Computed values

FeMnZn2 in Fm-3m
functional: PET-OMat-S (machine-learned potential)
cell volume (16 atoms): 209.8 Å³

CuSi2 in Fm-3m
functional: DFT (r2SCAN)
cell volume V (Z = 4): 176.6 Å³

SrCuO2 in Cmcm
functional: r²SCAN+D3(BJ)
unit-cell volume (16 atoms): 224.6 Å³

trigonal GeSb4Te7
functional: rev-vdW-DF2
unit cell volume (Z = 1): 379.5 Å³

AlAuS2 in I-42d
functional: TPSSh
unit cell volume (Z = 4): 336.3 Å³

Ga3GeIrScSnY2 in Pm
functional: PET-MAD-S 1.6 (machine-learned potential)
volume of the conventional unit cell (9 atoms): 179.0 Å³

NiPd3Pt4Si8 in Pm
functional: RPBE
volume of the unit cell: 242.9 Å³
number of atoms in the cell: 16

Ru3Pt2Ni in P3m1
functional: DFT (r2SCAN)
unit cell volume (6 atoms): 82.28 Å³

Ta2NbIr in Fm-3m
functional: DFT-PBEsol
volume of the unit cell (16 atoms): 262.3 Å³
volume per atom: 16.39 Å³

orthorhombic perovskite MgTiO3 in Pnma
functional: PET-OMat-S (machine-learned potential)
cell volume: 202.6 Å³
number of atoms in the cell: 20

Ag3ZnIn8 in Pm-3m
functional: DFT (r2SCAN)
unit cell volume: 287.4 Å³
number of formula units Z: 1
volume per atom: 23.95 Å³

Ge2Nb in I4/mmm
functional: SevenNet-0 (machine-learned potential)
volume of the conventional unit cell: 101.2 Å³
number of formula units Z: 2

A15 SiTa3
functional: PET-MAD-S 1.6 (machine-learned potential)
volume of the conventional unit cell: 132.6 Å³
number of formula units Z: 2

AlCNbSc2 in P4/mmm
functional: r²SCAN+SOC
cell volume V: 85.47 Å³
number of formula units Z: 1

As2CdCs2Zn in P-4m2
functional: hybrid DFT (HSE06)
unit cell volume: 185.6 Å³
number of atoms in the cell: 6
volume per atom: 30.93 Å³

Al4Se7Sr in Pmn21
functional: r²SCAN+rVV10
volume of the conventional unit cell: 628.6 Å³
number of atoms in the cell: 24

Ge5P8Si in Cc
functional: PET-OMat-S+D3(BJ) (machine-learned potential)
unit-cell volume: 1159 Å³
number of atoms in the cell: 56
volume per atom: 20.70 Å³

CdHgTe2 in P3m1
functional: Stillinger-Weber (force field)
unit-cell volume (4 atoms): 135.3 Å³

S2Se6VW3 in Pm
functional: GFN1-xTB (tight binding)
cell volume V: 211.7 Å³
number of atoms in the cell: 12
volume per atom: 17.64 Å³

As2In3P in Imm2
functional: PET-OMat-S (machine-learned potential)
volume of the unit cell: 342.5 Å³
number of formula units Z: 2
volume per atom: 28.54 Å³

In2Sc in P6/mmm
functional: OFR2
cell volume: 66.97 Å³
number of atoms in the cell: 3

YPtP in P-6m2
functional: DFT-PBEsol
conventional cell volume (Z = 1): 55.62 Å³

Sc4SeTe3 in Cmmm
functional: DFT (r2SCAN)
cell volume: 389.3 Å³
number of formula units Z: 2
volume per atom: 24.33 Å³

tetragonal Mo5Si3 in I4/mcm
functional: MACE-MPA-0 (machine-learned potential)
cell volume V (Z = 4): 456.4 Å³

tetragonal BiClO in P4/nmm
functional: revTPSS
unit-cell volume: 113.6 Å³
number of atoms in the cell: 6

NbS8Sn3 in P2/m
functional: rVV10
unit cell volume: 277.9 Å³
number of atoms in the cell: 12
volume per atom: 23.16 Å³

BaMgS2 in Pnma
functional: r²SCAN+rVV10
cell volume: 416.0 Å³
number of atoms in the cell: 16

Ag5InSr in I-4m2
functional: DFT (r2SCAN)
unit cell volume: 293.7 Å³
number of formula units Z: 2

Cd5Te6Zn in P31m
functional: DFT (r2SCAN)
unit-cell volume: 408.7 Å³
number of atoms in the cell: 12

Cs4HgPdSb2 in C2/m
functional: DFT (r2SCAN)
unit cell volume: 678.7 Å³
number of formula units Z: 2

CGa2O in I-42d
functional: SevenNet-0 (machine-learned potential)
volume of the unit cell (16 atoms): 200.6 Å³
volume per atom: 12.54 Å³

BaS4SnSr in Ama2
functional: r²SCAN+SOC
cell volume V (Z = 4): 813.0 Å³
volume per atom: 29.03 Å³